According to PET-OMat-S (machine-learned potential), LiAgAl$_2$TeSe$_3$ (Cm, monoclinic) has an average volume per atom of 25.8 Å^3/atom.